First-principles data

crystal; space group; theory; total spin moment per formula unit [μB]
Co6Ni8Pt; R-3; r2SCAN; 17.48
Ca3LaAs3; P2_13; r2SCAN; 0.00